Crystal  Symmetry  Functional  Result
ordered Bi2Te0.5S2.5  No. 164  r2SCAN+rVV10  calculated least direct gap 1.41 eV
InNpBr4  C2/c  HSE06  calculated least direct gap 3.30 eV
CsTlCeF6  P312  r2SCAN  calculated least direct gap 2.37 eV; calculated band gap with spin-orbit coupling 2.29 eV
O8ScSe2Tl  No. 12  HSE06  calculated least direct gap 5.27 eV; calculated band gap with spin-orbit coupling 5.08 eV; calculated least direct gap with spin-orbit coupling 5.24 eV
Li7CmO6  No. 1  HSE06  calculated least direct gap 1.44 eV; calculated band gap with spin-orbit coupling 1.36 eV
LuS2Tl  No. 166  GW (G₀W₀@r2SCAN)  calculated least direct gap 3.58 eV; quasiparticle weight at valence top 0.78; quasiparticle weight at conduction bottom 0.81; calculated band gap with spin-orbit coupling 1.95 eV; calculated least direct gap with spin-orbit coupling 3.43 eV
BaTiN2  P3121  HSE06  calculated least direct gap 2.48 eV
CrVSe4  P-6m2  HSE06  calculated least direct gap 0.57 eV
RuTa2O7  P21/c  r2SCAN+rVV10  calculated least direct gap 0.20 eV
GaI2Rb  No. 166  HSE06  calculated least direct gap 3.56 eV; calculated band gap with spin-orbit coupling 3.34 eV; calculated least direct gap with spin-orbit coupling 3.44 eV
PbP2O7  P21  HSE06  calculated least direct gap 3.65 eV; calculated band gap with spin-orbit coupling 3.67 eV; calculated least direct gap with spin-orbit coupling 3.68 eV
Ca3O7Si2  No. 14  GW (G₀W₀@r2SCAN)  calculated least direct gap 7.42 eV; quasiparticle weight at valence top 0.80; quasiparticle weight at conduction bottom 0.87